{"formula": "double perovskite La₂MgGeO₆", "case": "C(Ge), 1 in 4", "xc": "r2SCAN+rVV10", "calculated largest energy gap near the Fermi level [eV]": 4.040, "calculated energy of the lowest unoccupied state relative to the highest occupied state [eV]": 4.040}
{"formula": "CuTlS", "sg": "P4/nmm", "xc": "r2SCAN", "calculated largest energy gap near the Fermi level [eV]": 0.295, "calculated energy of the lowest unoccupied state relative to the highest occupied state [eV]": 0.295}
{"formula": "Ga14PbAl10N25", "sg": "P1", "xc": "r2SCAN", "calculated largest energy gap near the Fermi level [eV]": 1.845, "calculated energy of the lowest unoccupied state relative to the highest occupied state [eV]": 0.152}
{"formula": "Al₂In₃PAs₄", "sg": "Imm2", "case": "Si(As) (site 4 of 4), 1 in 20", "xc": "r2SCAN", "calculated largest energy gap near the Fermi level [eV]": 1.022, "calculated energy of the lowest unoccupied state relative to the highest occupied state [eV]": 0.000}
{"formula": "BaLa2PdO5", "sg": "P4/mbm", "xc": "DD-PBE0", "calculated largest energy gap near the Fermi level [eV]": 4.482, "calculated energy of the lowest unoccupied state relative to the highest occupied state [eV]": 4.482}
{"formula": "Al₂Ga₃As₅", "sg": "Cm", "case": "P(As) (site 1 of 5), 1 in 15", "xc": "HSE06", "calculated largest energy gap near the Fermi level [eV]": 1.803, "calculated energy of the lowest unoccupied state relative to the highest occupied state [eV]": 1.803, "experimental value": "Al0.40Ga0.60As (alloy, F-43m): band gap = 1.92 eV (film, 296 K, band-edge photoluminescence peak energy, composition by AES)"}
{"formula": "AlGa₃SeTe₅", "sg": "Cm", "xc": "revPBE0", "calculated largest energy gap near the Fermi level [eV]": 1.895, "calculated energy of the lowest unoccupied state relative to the highest occupied state [eV]": 1.895}
{"formula": "HgSnCs₂Br₆", "sg": "Fm3̄m", "xc": "r2SCAN", "calculated largest energy gap near the Fermi level [eV]": 0.283, "calculated energy of the lowest unoccupied state relative to the highest occupied state [eV]": 0.283}